Calculated properties

Calculations on chalcopyrite CdGeP2 in I-42d with SCAN0 yield a volume of the unit cell of 353.0 Å³, a number of atoms in the cell of 16 and a volume per atom of 22.06 Å³.

Calculations on Pd$_5$InBr in No. 123 with PBEsol yield a volume of the unit cell of 120.1 Å³ and a number of atoms in the cell of 7.

Calculations on AgCuInGaSe2Te2 in C2 with PET-MAD-S 1.6 (machine-learned potential) yield a volume of the unit cell (Z = 2) of 441.5 Å³.

Calculations on TiCo$_2$Mn in No. 225 with LDA yield a volume of the unit cell (16 atoms) of 183.2 Å³.

With r2SCAN+rVV10, we obtain for RbLiSe in No. 129 a volume of the unit cell of 155.9 Å³ and a number of atoms in the cell of 6.

With OFR2, we obtain for LaRh2GaGe in I4mm a volume of the unit cell (Z = 2) of 183.7 Å³.

With MACE-MPA-0 (machine-learned potential), we obtain for Cd2SnSiO6 in R3 a volume of the unit cell (hexagonal axes) of 364.0 Å³ and a number of formula units Z of 3.

With PET-OMAD-S (machine-learned potential), we obtain for HfTi$_3$ in No. 123 a volume of the unit cell (4 atoms) of 71.55 Å³ and a volume per atom of 17.89 Å³.

Calculations on 4H-SnSe$_2$ with MACE-MPA-0+D3(BJ) (machine-learned potential) yield a volume of the unit cell (Z = 2) of 155.7 Å³.

Calculations on CaY$_3$ in No. 194 with r2SCAN yield a volume of the unit cell of 279.5 Å³ and a number of formula units Z of 2.

Calculations on Ba$_2$ZnN$_2$ in No. 139 with HSE06 yield a volume of the unit cell (Z = 2) of 224.9 Å³.

With r2SCAN, we obtain for CuBePdS$_3$ in No. 105 a volume of the unit cell (12 atoms) of 201.4 Å³.

Calculations on SrSnF$_6$ in No. 225 with r2SCAN yield a volume of the unit cell of 671.3 Å³ and a number of atoms in the cell of 32.

Calculations on TiTa$_2$Nb$_3$ in No. 123 with r2SCAN+SOC yield a volume of the unit cell of 107.1 Å³, a number of atoms in the cell of 6 and a volume per atom of 17.85 Å³.

With PBEsol, we obtain for Cu4Sn2SeSTe4 in Cm a volume of the unit cell (24 atoms) of 614.4 Å³.

Calculations on Na3MnNp2Se6 in C2/m with r2SCAN+rVV10 yield a volume of the unit cell (Z = 2) of 596.9 Å³.

With GFN1-xTB (tight binding), we obtain for zinc-blende BP in No. 216 a volume of the unit cell of 95.75 Å³, a number of formula units Z of 4 and a volume per atom of 11.97 Å³.

Calculations on CaCNAs in R3m with MACE-MPA-0 (machine-learned potential) yield a volume of the unit cell (hexagonal axes) of 257.1 Å³, a number of atoms in the cell of 12 and a volume per atom of 21.42 Å³.

With HSE06, we obtain for W$_3$Nb$_2$MoRu$_3$Ni$_3$ in No. 2 a volume of the unit cell of 167.9 Å³ and a number of formula units Z of 1.

Calculations on NbCu$_3$ in No. 225 with PBEsol yield a volume of the unit cell of 207.2 Å³, a number of atoms in the cell of 16 and a volume per atom of 12.95 Å³.

With PET-MAD-S 1.6 (machine-learned potential), we obtain for V$_2$Cu in No. 69 a volume of the unit cell of 151.4 Å³ and a number of formula units Z of 4.

Calculations on FeHfO$_3$ in No. 148 with PBE yield a volume of the unit cell (hexagonal axes) of 356.4 Å³, a number of atoms in the cell of 30 and a volume per atom of 11.88 Å³.

Calculations on TiPdSi$_2$ in No. 31 with PET-OMat-S (machine-learned potential) yield a volume of the unit cell (8 atoms) of 116.3 Å³.

Calculations on CoZnO$_2$ in No. 156 with rigid-ion Morse (force field) (remark: not the ground state) yield a volume of the unit cell (Z = 1) of 47.18 Å³.